Computed values

| Compound | Symmetry | Functional | Result |
|---|---|---|---|
| Cs3Cl2Br | No. 164 | PBE | volume of the conventional unit cell 234.2 Å³; number of formula units Z 1; volume per atom 39.03 Å³ |
| LuAl3O6 | R3 | SCAN | conventional cell volume (hexagonal axes, 30 atoms) 283.5 Å³ |
| KNaIn2I3Br | Pm | PBEsol | unit cell volume (8 atoms) 302.4 Å³; volume per atom 37.80 Å³ |
| beta-Na2S2 | - | PBE | unit cell volume (8 atoms) 181.7 Å³ |
| In2Al4P3As3 | No. 8 | r2SCAN | unit cell volume (Z = 2) 559.0 Å³; volume per atom 23.29 Å³ |
| ordered Ag2Sb0.75As0.25 | No. 99 | PBEsol | unit-cell volume 236.3 Å³; number of atoms in the cell 12 |
| Pd2AuSn | Fm-3m | r²SCAN+rVV10 | volume of the conventional unit cell (Z = 4) 265.4 Å³ |
| MgO | F-43m | PBEsol | volume of the unit cell (8 atoms) 95.82 Å³; volume per atom 11.98 Å³ |
| HgZn3O4 | No. 119 | r²SCAN+rVV10 | volume of the conventional unit cell 220.8 Å³; number of formula units Z 2 |
| Ca4Ni4Ga | C2/m | r2SCAN | unit cell volume 363.6 Å³; number of atoms in the cell 18 |
| ordered Sb2Se0.5Te2.5 | No. 12 | rev-vdW-DF2 | unit cell volume (20 atoms) 635.6 Å³; volume per atom 31.78 Å³ |
| Sc2HfPd | No. 123 | optB88-vdW | unit cell volume 80.72 Å³; number of atoms in the cell 4 |